CrGa2 [P4/mmm] was studied in r²SCAN, where its C_abs/V of a small sphere in water (400–700 nm) equals 8.0 μm²/μm³ and its C_abs/V of a small sphere in water (700–1350 nm) equals 5.2 μm²/μm³.
FHIn [C2/m] was studied in r2SCAN+rVV10, where its C_abs/V of a small sphere in water (400–700 nm) equals 14 μm²/μm³ and its C_abs/V of a small sphere in water (700–1350 nm) equals 3.0 μm²/μm³.
Within r²SCAN, C2OSe3Y6 [C2/m] is found to have a C_abs/V of a small sphere in water (400–700 nm) of 13 μm²/μm³ and a C_abs/V of a small sphere in water (700–1350 nm) of 15 μm²/μm³.
B2IrPt3 [C2/m] was studied in r²SCAN, where its C_abs/V of a small sphere in water (400–700 nm) equals 17 μm²/μm³ and its C_abs/V of a small sphere in water (700–1350 nm) equals 5.3 μm²/μm³.
Ca2Pt3Ga4Sn [P-4m2] was studied in r²SCAN, where its C_abs/V of a small sphere in water (400–700 nm) equals 23 μm²/μm³ and its C_abs/V of a small sphere in water (700–1350 nm) equals 5.3 μm²/μm³.
Within r²SCAN, GaSc3Zn2 [P-3m1] is found to have a C_abs/V of a small sphere in water (400–700 nm) of 15 μm²/μm³ and a C_abs/V of a small sphere in water (700–1350 nm) of 3.8 μm²/μm³.
Ag2AsS3 [Imm2] was studied in r²SCAN, where its C_abs/V of a small sphere in water (400–700 nm) equals 9.9 μm²/μm³ and its C_abs/V of a small sphere in water (700–1350 nm) equals 6.9 μm²/μm³.
As2BaHgK2 [Pmc21] was studied in r2SCAN+rVV10, where its C_abs/V of a small sphere in water (400–700 nm) equals 13 μm²/μm³ and its C_abs/V of a small sphere in water (700–1350 nm) equals 2.2 μm²/μm³.
CaRhSn5 [P4/mmm] was studied in r²SCAN, where its C_abs/V of a small sphere in water (400–700 nm) equals 13 μm²/μm³ and its C_abs/V of a small sphere in water (700–1350 nm) equals 3.5 μm²/μm³.
Within r²SCAN, Al2Cu4Mg3 [C2/m] is found to have a C_abs/V of a small sphere in water (400–700 nm) of 19 μm²/μm³ and a C_abs/V of a small sphere in water (700–1350 nm) of 2.4 μm²/μm³.
Within r²SCAN, AuLaSn2 [Immm] is found to have a C_abs/V of a small sphere in water (400–700 nm) of 13 μm²/μm³ and a C_abs/V of a small sphere in water (700–1350 nm) of 5.4 μm²/μm³.
Within r²SCAN, Ga5MgPd2 [Immm] is found to have a C_abs/V of a small sphere in water (400–700 nm) of 12 μm²/μm³ and a C_abs/V of a small sphere in water (700–1350 nm) of 3.5 μm²/μm³.
Within r²SCAN, CuPd12Sn3 [P4/mmm] is found to have a C_abs/V of a small sphere in water (400–700 nm) of 15 μm²/μm³ and a C_abs/V of a small sphere in water (700–1350 nm) of 3.6 μm²/μm³.
CrRu2Zn [P4/mmm] was studied in r²SCAN, where its C_abs/V of a small sphere in water (400–700 nm) equals 8.3 μm²/μm³ and its C_abs/V of a small sphere in water (700–1350 nm) equals 2.9 μm²/μm³.
Ba2GePd4Sb3 [P-4m2] was studied in r²SCAN, where its C_abs/V of a small sphere in water (400–700 nm) equals 29 μm²/μm³ and its C_abs/V of a small sphere in water (700–1350 nm) equals 7.0 μm²/μm³.
Within r²SCAN, Pd4SiY [Cmmm] is found to have a C_abs/V of a small sphere in water (400–700 nm) of 22 μm²/μm³ and a C_abs/V of a small sphere in water (700–1350 nm) of 4.4 μm²/μm³.